Simulation summary

## In₅Mg₆Zn [P2/m]
DFT-r2SCAN results
CIE L*: 93
CIELAB a*: -2
chroma (C*ab): 2